According to r²SCAN, Al2Sn2O7 [C2/c] (remark: doubtful) has a harmonic mean of the directional hole effective masses of 1.731 m_e. At the LDA level, NiAs-type IrSn [P63/mmc, No. 194] (under 6 GPa pressure) shows a DOS near EF (about ±0.2 eV) of 0.371 states/eV per atom and an average vF of 8.153 10⁵ m/s. According to r2SCAN+rVV10, Rb4(O2)Br3 [C2/c] has a main component Vzz of the EFG tensor at O of -24.4 ×10²¹ V/m², a quadrupole asymmetry parameter for oxygen of 0.87, an O quadrupolar coupling magnitude of 15.1 MHz and an O NQR frequency ν_NQR (highest line) of 4.08 MHz. According to r2SCAN with HSE06 band edges, a substitutional Cl impurity at the O site in α-PbO2-type TiO2 (remark: further charges may be stable) has a number of singly occupied orbitals in the +1 charge state of 0.00 and a number of singly occupied orbitals in the 0 charge state of 1. At the r²SCAN level, intermetallic Nb2TaMo [Fm-3m, No. 225] shows a total EPC strength λ of 0.754 and a mean free path of electrons at room temperature of 4.984 nm. At the r2SCAN + spin-orbit coupling level, holes in Ba3SrO4 [Pm-3m] shows a Seebeck coefficient at 900 K and a carrier concentration of 1e+18 cm⁻³ of 818 uV/K, a Seebeck coefficient at 900 K and a carrier concentration of 1e+19 cm⁻³ of 620 uV/K, a Seebeck coefficient at 900 K and a carrier concentration of 1e+20 cm⁻³ of 423 uV/K and a Seebeck coefficient at 900 K and a carrier concentration of 1e+21 cm⁻³ of 234 uV/K. At the r²SCAN level, Cu2 La2 O2 S1 Se1 [P4mm, No. 99] shows an rms vibrational amplitude of lanthanum along a single axis at T = 298 K of 0.075 angstrom, an rms vibrational amplitude of copper along a single axis at T = 298 K of 0.147 angstrom, an rms vibrational amplitude of oxygen along a single axis at T = 298 K of 0.084 angstrom, an rms vibrational amplitude of selenium along a single axis at T = 298 K of 0.096 angstrom and an rms vibrational amplitude of sulfur along a single axis at T = 298 K of 0.101 angstrom. At the r²SCAN level, intermetallic Sc6InGa2 [Immm, No. 71] shows a density of states at the Fermi level of 0.68 per eV per atom. According to r²SCAN, Zr5CoRu4 [P4/mmm] has an optical reflectivity R at 450 nm of 49 %, an optical reflectivity R at 550 nm of 49 %, an optical reflectivity R at 633 nm of 53 % and an optical reflectivity R at 650 nm of 53 %. At the r2SCAN+rVV10 level, Br3 Cl1 Tl2 Zn1 [P21/m, No. 11] shows an effective electron mass at 11° to the c direction of 0.49 m_e, an effective electron mass in the b direction of 0.54 m_e and an electron mass in a direction 11° away from the perpendicular to the b–c plane of 0.90 m_e. At the r2SCAN+SOC level, GaInPSb [I212121] shows a heat of formation of -0.27 eV/atom. According to HSE, Al on Ga's site next to As on N's site in wurtzite GaN [P63mc] (remark: shallow levels aren't counted) has a most positive stable charge state of 2 e and a lowest stable net charge of 0 e. According to HSE, Zn2SSe [P-4m2] (at 4.5 GPa) has a V/N of 20.3 Å3/atom. At the MACE-MPA-0+D3(BJ) (machine-learned potential) level, potassium lanthanum tin oxide (KLaSn2O6) [Imm2, No. 44] (remark: without LO-TO splitting) shows a maximum zone-center phonon frequency (no LO-TO splitting) of 722 1/cm. At the r2SCAN shifted to the HSE06 gap level, rubidium copper cadmium fluoride (Rb3CuCd2F9) [C2/m, No. 12] shows a real part of the refractive index for E ∥ b at 589 nm of 1.49, a refractive index (589 nm, 28° from c) of 1.49 and an index of refraction at 30° to the a-axis for a wavelength of 589 nm of 1.51. At the r2SCAN+rVV10 level, HgCd2S3 [Cmc21] shows a max. phonon frequency of 301 1/cm, a maximum ωLO(Γ) of 301 1/cm, a mean vibrational frequency of 166 1/cm, a Debye temperature from the mean lattice vibrational frequency of 318 K, a largest gap in the vibrational density of states (VDOS) of 78 1/cm and a zero-point vibrational energy of 30.9 meV atom⁻¹.